DFT results

r2SCAN meta-GGA gives Ba4AgCu2InO8 in I4/mmm a conventional cell volume (32 atoms) of 528.0 Å³. r2SCAN meta-GGA gives Hf₄ZrRh₅ in P4/mmm a unit-cell volume of 173.4 Å³ and a number of formula units Z of 1.